DFT results

When CrSbF₆ [No. 148] is calculated with HSE06 (remark: doubtful: it relaxed to a cell whose proportions differ from the given one's by over 8%), the volume of the conventional unit cell (hexagonal axes) is 393.4 Å³ and the number of atoms in the cell is 24.
We ran PBEsol on NaNbO₂ [No. 187] and found that its unit cell volume (4 atoms) is 44.06 Å³.
When HfRhIr₂ [No. 123] is calculated with r2SCAN, the conventional cell volume (4 atoms) is 60.68 Å³ and the volume per atom is 15.17 Å³.
We ran r2SCAN+rVV10 on Sr₅GeSb₂ [No. 62] and found that its cell volume V (32 atoms) is 1136 Å³.
We ran Stillinger-Weber (force field) on HgZn₄Se₄Te [No. 8] and found that its cell volume V (20 atoms) is 494.0 Å³ and its volume per atom is 24.70 Å³.
When YAu3P2 [Cm] is calculated with r2SCAN+rVV10, the volume of the unit cell (Z = 24) is 3126 Å³ and the volume per atom is 21.71 Å³.
We ran r2SCAN+U on axinite-(Fe) (Ca₂FeAl₂HSi₄BO₁₆) and found that its unit cell volume is 569.7 Å³ and its number of formula units Z is 2.
We ran PBE on InGaN₂ [No. 6] and found that its cell volume V (16 atoms) is 221.8 Å³ and its volume per atom is 13.86 Å³.
We ran r2SCAN on Ta₅Hf₃C₈ [No. 166] and found that its volume of the conventional unit cell (hexagonal axes) is 555.3 Å³ and its number of formula units Z is 3.
We ran MACE-MPA-0 (machine-learned potential) on NaLiNb2O6 [R3] and found that its cell volume V (hexagonal axes) is 359.7 Å³ and its number of atoms in the cell is 30.
When TaNbC [Cm] is calculated with HISS, the cell volume V is 245.8 Å³ and the number of formula units Z is 6.
When Ta₂Mo₄C₃N₃ [No. 156] is calculated with HSE06, the unit-cell volume (12 atoms) is 121.7 Å³.
We ran r2SCAN+rVV10 on RbLiTiCl₆ [No. 149] and found that its volume of the unit cell (9 atoms) is 250.7 Å³.
When La₄GePTe₂ [No. 65] is calculated with PBEsol, the cell volume V (Z = 2) is 486.2 Å³.
We ran r2SCAN on Li₄ScSeBr₅ [No. 12] and found that its conventional cell volume (22 atoms) is 502.5 Å³.
When Ba2Ag6AlGa3 [P-6m2] is calculated with HSE06, the unit-cell volume (12 atoms) is 269.7 Å³.
We ran r2SCAN+rVV10 on titanium nitride fluoride [No. 59] and found that its unit-cell volume (6 atoms) is 68.16 Å³.
When Ca₅Sb₃ [No. 140] is calculated with PBE, the unit cell volume (Z = 4) is 1008 Å³ and the volume per atom is 31.51 Å³.
When C₆H₃Cl₃ [No. 15] is calculated with r2SCAN+D3(BJ), the unit cell volume is 694.0 Å³, the number of atoms in the cell is 48 and the volume per atom is 14.46 Å³.
We ran r2SCAN on KNaCa2Cl2Br4 [Amm2] and found that its cell volume (20 atoms) is 586.7 Å³.
We ran CHGNet 0.3.0 (machine-learned potential) on O3-NaTiO2 [R-3m] and found that its conventional cell volume (hexagonal axes, 12 atoms) is 129.0 Å³.
When Ni(VO)₂(PO₄)₂ [No. 14] is calculated with r2SCAN+U, the cell volume V (30 atoms) is 336.9 Å³.
We ran MACE-MPA-0 (machine-learned potential) on Cs₄NBr [No. 215] and found that its cell volume (Z = 1) is 398.9 Å³ and its volume per atom is 66.49 Å³.
When Ti₅Re₁₁ [No. 221] is calculated with r2SCAN, the unit cell volume (Z = 1) is 237.4 Å³ and the volume per atom is 14.84 Å³.
When MgHg₂Te₃ [No. 36] is calculated with PET-MAD-S 1.6+D3(BJ) (machine-learned potential), the cell volume is 823.9 Å³ and the number of atoms in the cell is 24.
When Sr₄O₂TeSe [No. 38] is calculated with GAM, the volume of the conventional unit cell is 455.7 Å³ and the number of atoms in the cell is 16.
We ran r2SCAN on vanadium dioxide [No. 12] and found that its unit cell volume is 358.8 Å³ and its number of atoms in the cell is 30.
We ran LDA on CoPdSi₂ [No. 4] and found that its conventional cell volume is 95.60 Å³ and its number of atoms in the cell is 8.
When MgSnPSb [No. 24] is calculated with HSE06, the unit cell volume is 468.1 Å³, the number of atoms in the cell is 16 and the volume per atom is 29.25 Å³.
When SrAg2Cu [R3m] is calculated with r2SCAN, the unit cell volume (hexagonal axes, 12 atoms) is 280.7 Å³.
We ran PET-OMAD-S (machine-learned potential) on BaPbTeSe [No. 160] and found that its cell volume (hexagonal axes, 12 atoms) is 416.8 Å³ and its volume per atom is 34.73 Å³.
We ran PET-OMat-S (machine-learned potential) on MoAu₃ [No. 194] and found that its unit cell volume is 139.6 Å³ and its number of atoms in the cell is 8.